At the r²SCAN level, N2H8PbBiTe2F3 (R3m, rhombohedral) shows a conventional cell volume (hexagonal axes) of 800.2 Å³ and a number of formula units Z of 3.
At the r²SCAN level, Mn3NbHf2 (P2_1/m, monoclinic) shows a unit-cell volume of 185.8 Å³ and a number of formula units Z of 2.